CsKWO2F4 (Cm) | DFT (r2SCAN) (remark: without LO-TO splitting) | top zone-centre optical mode: 881 cm^-1
LaAl2LuO6 (P3m1) | MACE-MPA-0 (machine-learned potential) (remark: without LO-TO splitting) | top zone-centre optical mode: 788 cm^-1
PbSi3CGe3 (Pmm2), (100) biaxial strain, ε_∥ = +3.6%, ε_⊥ = 0 | DFT (r2SCAN) (remark: without LO-TO splitting) | top zone-centre optical mode: 682 cm^-1
isoferroplatinum (FePt3), under biaxial strain of -1.6% in the (001) plane | hybrid DFT (HSE06) (remark: not the ground state; without LO-TO splitting) | top zone-centre optical mode: 200 cm^-1
C18H4F4N4Se4 (P-1) | r2SCAN+D4 (remark: without LO-TO splitting) | top zone-centre optical mode: 3218 cm^-1
Ba2LuTaO6 (Fm-3m) | MACE-MPA-0+D3(BJ) (machine-learned potential) (remark: without LO-TO splitting) | top zone-centre optical mode: 809 cm^-1
CH2N4 (P1), at 6 GPa | HSE06+D3(BJ) (remark: without LO-TO splitting) | top zone-centre optical mode: 3393 cm^-1
Ga4AlN2Sb3 (R3m) | DFT-PBEsol (remark: without LO-TO splitting) | top zone-centre optical mode: 699 cm^-1
Cu4PtAl5 (P4/mmm) | DFT-PBEsol (remark: without LO-TO splitting) | top zone-centre optical mode: 353 cm^-1
In5GaSe3S3 (P3m1), under biaxial strain of +1.5% in the (0001) plane | HSE06+D3(BJ) (remark: without LO-TO splitting) | top zone-centre optical mode: 288 cm^-1
PtNi2Pb (I-4m2) | DFT (r2SCAN) (remark: without LO-TO splitting) | top zone-centre optical mode: 184 cm^-1
CaAgSb (P6_3mc) | DFT (LDA) (remark: without LO-TO splitting) | top zone-centre optical mode: 224 cm^-1
ordered Mg0.75Hg0.25Te (P-43m), uniaxial [001] strain of +3% | AM05 (remark: without LO-TO splitting) | top zone-centre optical mode: 281 cm^-1
Cd3GeI8 (R-3m) | DFT (LDA) (remark: without LO-TO splitting) | top zone-centre optical mode: 158 cm^-1
Ag2SiTe3 (C2/c) | PET-OMat-S (machine-learned potential) (remark: without LO-TO splitting) | top zone-centre optical mode: 344 cm^-1
CdZn4S3Te2 (R3m) | DFT-PBEsol (remark: without LO-TO splitting) | top zone-centre optical mode: 329 cm^-1